Formula & Space group & Case & Method & Remark & Result & observed \\
\hline
Ru3Ti2P2 & R3m & - & r2SCAN+SOC & - & hole effective mass (harmonic mean over directions) 0.334 m_0 & - \\
ZnPd3O6 & Cmmm & - & r²SCAN & - & CBM effective mass 0.66 m_0 & - \\
ZrSrBaO4 & I4mm & - & r²SCAN & - & electron density-of-states effective mass 1.4 m_0; effective density of states in the conduction band at 300 K 4.1e+19 cm^-3; gap to the next-higher conduction band 0.60 eV; hole effective mass mh* 2.7 m_0; m*_DOS,h 6.9 m_0; effective density of states in the valence band at 300 K 4.5e+20 cm^-3 & - \\
CuBSe2 & C2/m & evaluated at temperature T = 300 K & r²SCAN & metallic, and in good metals electrons carry most of the heat; the lattice part leaves out scattering by electrons, so may be too high & lattice thermal conductivity κL in the a direction 2.2 W m⁻¹ K⁻¹; κL along b 1.4 W m⁻¹ K⁻¹; κph ∥ c 2.5 W m⁻¹ K⁻¹ & - \\
InZr7 & Fm-3m & - & PET-MAD-S 1.6 (machine-learned potential) & without LO-TO splitting & maximum zone-center phonon frequency (no LO-TO splitting) 171 1/cm & - \\
Ca2LaScSe4 & P2/m & - & r2SCAN+rVV10 & - & electric field gradient Vzz at La -1.41 ×10²¹ V/m²; EFG asymmetry parameter η at the La site 0.25; La quadrupolar coupling constant CQ (absolute value) 7.04 MHz; highest nuclear quadrupole resonance frequency of lanthanum 1.50 MHz; electric field gradient Vzz at Sc -0.34 ×10²¹ V/m²; EFG asymmetry parameter η at the Sc site 0.78 & - \\
RbGeP & Cm & - & r2SCAN+rVV10 & - & energy above the hull (EAH) 112 meV/atom; cohesion energy 3.11 eV atom⁻¹; mass per unit volume 2.79 g/cm^3 & - \\
PtCuCl5 & C2/c & - & r2SCAN+U+rVV10 & - & Cu 3d electron count per atom (filled states) 9.7; copper 3d band centre (filled states only, Fermi level at zero) -1.71 eV; Pt 5d electron count per atom (filled states) 8.1; platinum 5d band centre (filled states only, Fermi level at zero) -4.11 eV; Cl 3p electron count per atom (filled states) 5.3; chlorine 3p band centre (filled states only, Fermi level at zero) -3.11 eV & - \\
SnPb7S8 & Fm-3m & - & r²SCAN & - & enthalpy of formation -0.7 eV atom⁻¹ & - \\
VCa2O3 & Immm & evaluated at temperature T = 600 K & r2SCAN+U & - & lattice thermal conductivity κL in the a direction 12 W m⁻¹ K⁻¹; κL along b 10 W m⁻¹ K⁻¹; κph ∥ c 9.8 W m⁻¹ K⁻¹ & - \\
W2MoS4Te2 & Cm & - & r2SCAN+D3(BJ) & - & enthalpy of formation -0.7 eV atom⁻¹ & - \\
Al6Cu3Ag & P3m1 & Al-site Hg (HgAl) (site 2 of 6), 1 in every 18 substituted & r²SCAN & - & substitution energy 0.4 eV & - \\
Ru3MnHf4 & P4/mmm & - & r2SCAN + spin-orbit coupling & - & magnetocrystalline anisotropy constant -0.071 MJ/m³ & - \\
LiNbO3-type ZnGeO3 & R3c & Rh substituting for Ge, 1 in 8 & evGW0@r2SCAN & - & calculated highest occupied to lowest unoccupied eigenvalue gap 1.597 eV & - \\
Fr2CeAgCl6 & Fm-3m & - & HSE & - & calculated VBM–CBM gap 4.7 eV & - \\
ZnCo2HfO6 & Pna21 & - & r2SCAN+U & - & net magnetization 0.0 μB/atom & - \\
(011)-oriented Sc3SeS2 surface & Immm & Sc termination above S, Sc and S and, on the other side, Se termination above Sc & r²SCAN & - & avg. surface energy γs 0.94 J/m2; azimuthally averaged mean surface stress (tensile > 0) 1.2 N/m & - \\
SnZn2S4 & I-42m & - & r²SCAN & - & centroid of the Zn-projected phonon DOS 145 1/cm; centroid of the Sn-projected phonon DOS 147 1/cm; centroid of the S-projected phonon DOS 256 1/cm & - \\
RaGeO3 & P212121 & - & r²SCAN & - & average volume per atom 18 A^3/atom & - \\
BiNi2Ca6 & Immm & - & r²SCAN & - & Bader partial charge averaged over Ca sites 1.18 e; Bader partial charge averaged over Ni sites -1.91 e; Bader partial charge averaged over Bi sites -2.21 e & - \\
LiCaAlF6 & P-31c & - & SCAN & - & unit-cell edge length a 4.969 Å; lattice constant c 9.622 Å & a = 5, c = 9.65 Å (single crystal) \\
ZrMg6S8 & Fm-3m & conduction electrons & HSE06 + spin-orbit coupling & - & thermopower S with 1e+18 carriers/cm³ at 600 K -730 μV K⁻¹; thermopower S with 1e+19 carriers/cm³ at 600 K -531 μV K⁻¹; thermopower S with 1e+20 carriers/cm³ at 600 K -333 μV K⁻¹; thermopower S with 1e+21 carriers/cm³ at 600 K -141 μV K⁻¹ & - \\
VCaO2H & P4/mmm & - & GAM & doubtful: it includes the strain energy of another functional's geometry & enthalpy of formation -1.6 eV atom⁻¹ & - \\
I4/mmm Nd2O2Te(103) on P-4m2 CdZnTe2(100) [zincblende (110)], fit 2 & - & - & r2SCAN+rVV10 & - & interface separation energy 0.447 J/m2; minimum distance across the interface d_min 2.31 Å; dipole-induced potential shift at the interface -0.924 eV & - \\